HSE06 gives a vacancy of O next to a vacancy of O in HfO2 [Pca21] a transition level above valence band (+4/+2) of 3.67 eV, a transition level below conduction band (+4/+2) of 2.41 eV, a transition level above valence band (+2/+1) of 3.73 eV, a transition level below conduction band (+2/+1) of 2.35 eV, a transition level above valence band (+1/0) of 3.93 eV and a transition level below conduction band (+1/0) of 2.16 eV.
HSE06 predicts that magnesium on the scandium site in orthorhombic GaMgO4Sc [Imma, orthorhombic] (remark: further charges may be stable) has a transition level above valence band (0/-1) of 0.71 eV and a transition level below conduction band (0/-1) of 4.07 eV.